tetragonal RbN<sub>3</sub>(100)/TiO<sub>2</sub>(110) (P4<sub>2</sub>/mnm) interface, coincidence cell 3
functional: r²SCAN+rVV10
interface separation energy: 0.752 J m-2
shortest nearest-neighbor distance across the interface: 2.14 angstrom
interface dipole potential: -2.06 eV

Li<sub>2</sub>MgPuS<sub>4</sub> in P2/m, No. 10
functional: r2SCAN meta-GGA
VB1–VB2 splitting in the spin channel of the VBM: 0.05 eV

Ga5BP4Sb2 in Pmm2
functional: r2SCAN meta-GGA
density: 4.757 g/cm³
mean nearest-neighbour (NN) spacing: 2.305 angstrom
lattice constant a: 3.901 angstrom
b: 11.82 angstrom
unit-cell edge length c: 5.502 angstrom
⟨d⟩ from the B site to its 4 NNs: 2.133 angstrom

Zr3Pt4 in R-3, Al substituting for Pt (site 1 of 3), 1 in 16
functional: WC
remark: doubtful: it includes the strain energy of another functional's geometry
substitution energy: 1.25 eV